Calculated properties

RhNbO4 (P2/c) by r2SCAN shifted to the HSE06 gap => refractive index at long wavelengths 2.68, electronic permittivity 7.17, refractive index at 589 nm 2.93, birefringence at long wavelengths 0.091, birefringence at 589 nm 0.142, onset of direct absorption at 1 per μm 2.49 eV
FrIO3 (R3m) by r2SCAN shifted to the HSE06 gap => refractive index at long wavelengths 1.85, electronic permittivity 3.42, refractive index at 589 nm 1.89, birefringence at long wavelengths 0.158, birefringence at 589 nm 0.177, Abbe number 29
SrPuNbO6 (P-31c) by r2SCAN shifted to the HSE06 gap => refractive index at long wavelengths 2.03, electronic permittivity 4.11, refractive index at 589 nm 2.08, birefringence at long wavelengths 0.229, birefringence at 589 nm 0.260, Abbe number 25
SrSn3Te4 (P4/mmm) by r2SCAN+rVV10 shifted to the HSE06 gap => refractive index at long wavelengths 5.24, electronic permittivity 27.5, refractive index at 589 nm 3.27, birefringence at long wavelengths 0.890, birefringence at 589 nm 1.237, onset of direct absorption at 1 per μm 0.69 eV
Ba3Sn2MoO9 (C2/m) by r2SCAN+U shifted to the HSE06 gap => refractive index at long wavelengths 2.11, electronic permittivity 4.44, refractive index at 589 nm 2.17, birefringence at long wavelengths 0.052, birefringence at 589 nm 0.065, onset of direct absorption at 1 per μm 3.21 eV
Cs2RbKV2O7 (C2/m) by r2SCAN shifted to the HSE06 gap => refractive index at long wavelengths 1.77, electronic permittivity 3.14, refractive index at 589 nm 1.81, birefringence at long wavelengths 0.094, birefringence at 589 nm 0.099, Abbe number 31
Ag2HfF6 (P42/mnm) by r2SCAN shifted to the HSE06 gap => refractive index at long wavelengths 1.54, electronic permittivity 2.37, refractive index at 589 nm 1.55, birefringence at long wavelengths 0.016, birefringence at 589 nm 0.016, Abbe number 61
barium americate (C2/c) by r2SCAN shifted to the HSE06 gap => refractive index at long wavelengths 2.34, electronic permittivity 5.47, refractive index at 589 nm 2.63, birefringence at long wavelengths 0.392, birefringence at 589 nm 0.756, onset of direct absorption at 1 per μm 2.73 eV
Li2Pb3HfS6 (C2/m) by r2SCAN shifted to the HSE06 gap => refractive index at long wavelengths 2.88, electronic permittivity 8.30, refractive index at 589 nm 3.21, birefringence at long wavelengths 0.236, birefringence at 589 nm 0.353, onset of direct absorption at 1 per μm 2.51 eV
Tl3TiCl6 (P21/c) by r2SCAN+U+rVV10 shifted to the HSE06 gap => refractive index at long wavelengths 2.01, electronic permittivity 4.05, refractive index at 589 nm 2.09, birefringence at long wavelengths 0.028, birefringence at 589 nm 0.032, onset of direct absorption at 1 per μm 2.67 eV
CaPb3Br8 (R-3m) by r2SCAN shifted to the HSE06 gap with spin–orbit coupling => refractive index at long wavelengths 2.15, electronic permittivity 4.64, refractive index at 589 nm 2.28, birefringence at long wavelengths 0.071, birefringence at 589 nm 0.091, Abbe number 11
Y2SiO4S (Pbcm) by r2SCAN shifted to the HSE06 gap => refractive index at long wavelengths 2.05, electronic permittivity 4.18, refractive index at 589 nm 2.10, birefringence at long wavelengths 0.009, birefringence at 589 nm 0.012, Abbe number 25
C6H8AuN3 (C2/m) by r2SCAN+rVV10 shifted to the HSE06 gap => refractive index at long wavelengths 1.92, electronic permittivity 3.69, refractive index at 589 nm 2.12, birefringence at long wavelengths 0.142, birefringence at 589 nm 0.552, onset of direct absorption at 1 per μm 2.42 eV
K3Tl2AcO6 (C2/m) by r2SCAN shifted to the HSE06 gap => refractive index at long wavelengths 2.05, electronic permittivity 4.19, refractive index at 589 nm 2.17, birefringence at long wavelengths 0.129, birefringence at 589 nm 0.159, onset of direct absorption at 1 per μm 2.46 eV
AcUS4 (C2/c) by r2SCAN+rVV10 shifted to the HSE06 gap => refractive index at long wavelengths 2.58, electronic permittivity 6.64, refractive index at 589 nm 2.78, birefringence at long wavelengths 0.304, birefringence at 589 nm 0.359, onset of direct absorption at 1 per μm 2.48 eV
NiSn2F6 (P-3) by r2SCAN+U+rVV10 shifted to the HSE06 gap => refractive index at long wavelengths 1.82, electronic permittivity 3.33, refractive index at 589 nm 1.86, birefringence at long wavelengths 0.075, birefringence at 589 nm 0.084, Abbe number 29
Rh2TeSCl2 (Cm) by r2SCAN+rVV10 shifted to the HSE06 gap => refractive index at long wavelengths 3.00, electronic permittivity 8.98, refractive index at 589 nm 3.69, birefringence at long wavelengths 0.448, birefringence at 589 nm 0.737, onset of direct absorption at 1 per μm 2.06 eV
RbCdNpTe3 (P21/m) by r2SCAN+rVV10 shifted to the HSE06 gap => refractive index at long wavelengths 2.55, electronic permittivity 6.51, refractive index at 589 nm 3.13, birefringence at long wavelengths 0.296, birefringence at 589 nm 0.789, onset of direct absorption at 1 per μm 1.67 eV
yttrium diselenide (Immm) by r2SCAN+rVV10 shifted to the HSE06 gap => refractive index at long wavelengths 2.72, electronic permittivity 7.40, refractive index at 589 nm 2.93, birefringence at long wavelengths 0.248, birefringence at 589 nm 0.285, onset of direct absorption at 1 per μm 1.67 eV
RbHoSnI6 (P312) by r2SCAN+rVV10 shifted to the HSE06 gap => refractive index at long wavelengths 2.10, electronic permittivity 4.40, refractive index at 589 nm 2.23, birefringence at long wavelengths 0.068, birefringence at 589 nm 0.104, Abbe number 11
YMg3P3 (P63/mmc) by r2SCAN shifted to the HSE06 gap => refractive index at long wavelengths 2.80, electronic permittivity 7.81, refractive index at 589 nm 3.20, birefringence at long wavelengths 0.017, birefringence at 589 nm 0.027, onset of direct absorption at 1 per μm 2.46 eV
Ba4RhAsI2 (P2/m) by r2SCAN+rVV10 shifted to the HSE06 gap => refractive index at long wavelengths 2.77, electronic permittivity 7.65, refractive index at 589 nm 3.56, birefringence at long wavelengths 0.139, birefringence at 589 nm 0.741, onset of direct absorption at 1 per μm 1.56 eV
KNaSnS3 (Cmcm) by r2SCAN+rVV10 shifted to the HSE06 gap => refractive index at long wavelengths 2.07, electronic permittivity 4.30, refractive index at 589 nm 2.22, birefringence at long wavelengths 0.036, birefringence at 589 nm 0.079, onset of direct absorption at 1 per μm 2.23 eV
K2Co(C2O4)2·6H2O (P21/c) by r2SCAN+U+rVV10 shifted to the HSE06 gap => refractive index at long wavelengths 1.55, electronic permittivity 2.40, refractive index at 589 nm 1.57, birefringence at long wavelengths 0.108, birefringence at 589 nm 0.116, Abbe number 50
Li2TcGaH6 (Cm) by r2SCAN shifted to the HSE06 gap => refractive index at long wavelengths 2.16, electronic permittivity 4.68, refractive index at 589 nm 2.27, birefringence at long wavelengths 0.564, birefringence at 589 nm 0.701, Abbe number 14
Cu2VO5 (Pnnm) by r2SCAN shifted to the HSE06 gap => refractive index at long wavelengths 2.83, electronic permittivity 8.01, refractive index at 589 nm 3.23, birefringence at long wavelengths 0.811, birefringence at 589 nm 1.074, onset of direct absorption at 1 per μm 1.63 eV
SrMg2Ga2N4 (Cm) by r2SCAN shifted to the HSE06 gap => refractive index at long wavelengths 2.25, electronic permittivity 5.07, refractive index at 589 nm 2.35, birefringence at long wavelengths 0.032, birefringence at 589 nm 0.038, Abbe number 15
RbBi3S5 (Pnma) by r2SCAN+rVV10 shifted to the HSE06 gap => refractive index at long wavelengths 3.04, electronic permittivity 9.23, refractive index at 589 nm 3.57, birefringence at long wavelengths 0.154, birefringence at 589 nm 0.139, onset of direct absorption at 1 per μm 2.21 eV
Nb4O5 (P42/nmc) by r2SCAN shifted to the HSE06 gap => refractive index at long wavelengths 4.00, electronic permittivity 16.0, refractive index at 589 nm 3.89, birefringence at long wavelengths 0.582, birefringence at 589 nm 0.251, onset of direct absorption at 1 per μm 0.95 eV
half-Heusler LiCdAs by r2SCAN shifted to the HSE06 gap => refractive index at long wavelengths 3.28, electronic permittivity 10.8, refractive index at 589 nm 3.58, onset of direct absorption at 1 per μm 0.73 eV, theoretical onset above band gap 0.05 eV, onset of direct absorption at 10 per μm 1.99 eV
C5H3ClN2O2 (P21/c) by r2SCAN+rVV10 shifted to the HSE06 gap => refractive index at long wavelengths 1.84, electronic permittivity 3.37, refractive index at 589 nm 1.90, birefringence at long wavelengths 0.404, birefringence at 589 nm 0.453, Abbe number 17
CuInGeSe4 (I-4) by r2SCAN+rVV10 shifted to the HSE06 gap => refractive index at long wavelengths 2.81, electronic permittivity 7.90, refractive index at 589 nm 3.28, birefringence at long wavelengths 0.032, birefringence at 589 nm 0.127, onset of direct absorption at 1 per μm 1.77 eV